r2SCAN gives Sr$_4$SbAsBr$_2$ (space group No. 11) a cell volume V (16 atoms) of 565.4 Å³.

SevenNet-0 (machine-learned potential) predicts that Pb$_2$SnSiO$_6$ (space group No. 148) has a unit cell volume (hexagonal axes, 30 atoms) of 360.7 Å³.